compound	symmetry	functional	conduction-band Fröhlich electron–phonon coupling constant	Eb (electron polaron) [meV]	polaronic electron mass [m0]	hole Fröhlich coupling constant	E_bind of the hole polaron [meV]	m_pol (holes) [m0]
Lu11Y5O24	No. 5	r²SCAN	1.76	128	0.67	5.01	382	16